{"formula": "NaGe3AsP2", "sg": "Pmc21, No. 26", "xc": "r²SCAN", "E_above_hull [meV per atom]": 3, "energy of cohesion [eV/atom]": 3.41, "crystal density [g cm⁻³]": 3.84}